Q: What does r2SCAN+U give for a (101̄1)-oriented surface of Ca₄F₁₀Mn (space group R3̄m, #166) (top layer F, then F, Ca, F, Ca, F, F and Mn)?
A: The outer atoms move out from slab middle (F) is -0.09 Å.

Q: What does r2SCAN+rVV10 give for a (100)-oriented surface of AgAl₅Se₈ (space group P4̄2m, #111) (top layer a half-occupied layer of AgAl₂, then 2 Se)?
A: The outer atoms move out from slab middle (Ag) is -1.57 Å.